First-principles data

Within DFT (r2SCAN), monoclinic Pd₃Cu₂Au₂ (space group C2/m, No. 12) is found to have a field gradient Vzz (Cu) of 1.07 ×10²¹ V/m², a field gradient's asymmetry (Cu) of 0.62, a quadrupole coupling size (Cu) of 5.67 MHz and a highest NQR line (Cu) of 3.01 MHz.